1. orthorhombic TaNbMn (space group Imma, orthorhombic): PBEsol+DMFT maximum PM-phase persistent d-shell moment 0.684 μ_B, instantaneous d-shell moment (maximum over sites) 2.098 μ_B, ratio of the quasiparticle effective mass to the band mass 1.523
2. Fe2RuCo5Ni2 (space group Cm): PBEsol+DMFT maximum PM-phase persistent d-shell moment 1.503 μ_B, instantaneous d-shell moment (maximum over sites) 2.261 μ_B, ratio of the quasiparticle effective mass to the band mass 2.142